Computed values

Task: estimate the DD-RSH-CAM result for a Te antisite on the Cd site in BeCd3Te4 (space group P-43m) (remark: further charges may be stable).
Answer: transition level ε(+1/+2) measured from the VBM 0.36 eV, transition level ε(+1/+2) measured down from the CBM 2.09 eV, transition level ε(0/+1) measured from the VBM 0.63 eV, transition level ε(0/+1) measured down from the CBM 1.82 eV, transition level ε(-2/0) measured from the VBM 1.61 eV and transition level ε(-2/0) measured down from the CBM 0.84 eV

Task: estimate the r²SCAN with HSE06 band edges result for H in an interstitial position in rocksalt cadmium sulfide (space group Fm-3m).
Answer: transition level ε(0/+1) measured from the VBM 1.23 eV and transition level ε(0/+1) measured down from the CBM 0.00 eV

Q: What does DD-RSH-CAM give for an As antisite on the Se site in LaSrAsSe (space group R3m)?
A: The transition level ε(-1/0) measured from the VBM is 0.03 eV and the transition level ε(-1/0) measured down from the CBM is 1.43 eV.

Q: What does PBE0 give for a defect pair of H in an interstitial position and a substitutional Mg impurity at the Hf site in HZO (space group Pc) (an ordered alloy) (remark: the host may rearrange around Mg_Hf–H_i(+1))?
A: The transition level ε(-1/+1) measured from the VBM is 1.45 eV.